{"compound": "LaAg2TeO6", "space_group": "P21/c", "method": "DFT-r2SCAN", "mass density [g/cm^3]": 7.02}
{"compound": "K2ZnS2", "space_group": "Ibam", "method": "r²SCAN+rVV10", "mass density [g/cm^3]": 2.69, "formation energy with respect to competing phases [meV per atom]": -46, "energy of cohesion [eV atom⁻¹]": 3.21}